Computed values

- NaCuS [Pnma]: DFT (r2SCAN) volume of the conventional unit cell (12 atoms) 267.5 Å³
- C5 Si2 Ti1 W2 [#160]: DFT-PBE volume of the unit cell (hexagonal axes, 30 atoms) 358.9 Å³, volume per atom 11.96 Å³
- B2 Be2 O5 [#36]: hybrid DFT (HSE06) unit cell volume (36 atoms) 256.7 Å³, volume per atom 7.130 Å³
- Ba2 Bi1 O6 Sc1 [#225]: DFT (LDA) cell volume (40 atoms) 574.1 Å³
- W2MoCr [Fm-3m]: AM05 volume of the unit cell 232.3 Å³, number of formula units Z 4
- Ag1 Np1 O6 Pd1 [#15]: DFT (r2SCAN) volume of the conventional unit cell 470.5 Å³, number of atoms in the cell 36, volume per atom 13.07 Å³
- As2 Ga3 In2 Sb3 [#160]: DFT-PBEsol conventional cell volume (hexagonal axes, 30 atoms) 854.8 Å³
- O4 Ru1 Ti1 [#65]: DFT-PBEsol cell volume 125.3 Å³, number of formula units Z 2, volume per atom 10.45 Å³
- θ-TaN [P-6m2]: rev-vdW-DF2 cell volume (2 atoms) 21.46 Å³, volume per atom 10.73 Å³
- Cd1 Hg1 Te2 [#156]: SevenNet-0 (machine-learned potential) volume of the unit cell 146.9 Å³, number of atoms in the cell 4
- Al3 C3 Dy1 [#62]: r2SCAN+rVV10 volume of the unit cell 348.3 Å³, number of formula units Z 4, volume per atom 12.44 Å³
- As2 S4 Sr1 [#9]: r2SCAN+rVV10 conventional cell volume (Z = 4) 713.2 Å³
- monoclinic K3YF6: r2SCAN+rVV10 unit cell volume (20 atoms) 361.8 Å³
- Hf1 Sc1 Si1 [#129]: DFT (r2SCAN) volume of the conventional unit cell 120.7 Å³, number of atoms in the cell 6
- Ag2 Ta1 Ti1 [#187]: DFT-PBE cell volume 70.34 Å³, number of formula units Z 1
- Lu1 Ni1 [#62]: HSE06+D3 unit-cell volume (Z = 4) 141.8 Å³